Simulation summary

| Crystal | Space group | Theory | Result |
|---|---|---|---|
| Ba1 Ni2 Sb4 | #139 | r²SCAN | crystal density 6.35 g/cm3; energy above the convex hull of competing phases 183 meV/atom; atomization energy per atom 3.42 eV atom⁻¹; N(E_F) 0.42 per eV per atom |
| Cd(OH)2·H2O | Cm | r²SCAN+D4 | total magnetic moment per atom 0.00 Bohr magnetons per atom |